[DFT-r2SCAN] Li4Mn2ZnGeAs2 (space group Imm2): total spin moment = 0.01 μB/formula unit
[DFT-r2SCAN] CuPbCsF6 (space group Imma, #74): net magnetic moment = 0.00 μB per formula unit
[r²SCAN+rVV10] CdGa2Cl8 (space group Pc): magnetic moment per formula unit = 0.00 μB
[DFT-r2SCAN] VSiO3 (space group R-3): magnetic moment = 0.00 μB per formula unit
[PBEsol+U+SOC] MnK2Cl4Br2 (space group I4/mmm, #139) (remark: another spin order may be lower): total magnetic moment = 3.02 μB/formula unit
[r²SCAN+rVV10] TaMo2VSe8 (space group P3m1, #156) (remark: another spin order may be lower): net magnetic moment = 1.72 μB per formula unit
[DFT (LDA)] ZnLu (space group Pm-3m, #221): magnetic moment = 0.00 μB per formula unit
[DFT-r2SCAN] InCu4Mn (space group P6_3mc, #186): magnetic moment = 4.27 μB/formula unit
[r²SCAN+rVV10] C10H6CoN6NaO8 (space group P-1, #2): magnetic moment = 0.00 μB per formula unit
[DFT-r2SCAN] chalcopyrite BeSiAs2 (space group I-42d, #122): magnetic moment per formula unit = 0.00 μB
[DFT (LDA)] Ni3Pd3FeMn (space group Pmmm, #47) (remark: another spin order may be lower): magnetic moment = 9.48 μB/formula unit
[PBEsol+SOC] TiBrI2 (space group Ama2, #40) (remark: doubtful: the k-mesh, or the interpolation on it, may be too coarse): total magnetic moment = 0.49 μB/formula unit
[DFT-r2SCAN] VNb31Ge15B (space group P1, #1): total spin moment per formula unit = 0.00 μB
[DFT-r2SCAN] Ir5CrMg2B2 (space group P4/mbm, #127): total magnetic moment per formula unit = 0.00 μB
[DFT-PBEsol] Fe3Ta2Zr (space group P4/mmm, #123): net moment per formula unit = 1.95 μB
[DFT-r2SCAN] CrTiH3 (space group R3m, #160): magnetic moment = 0.00 μB per formula unit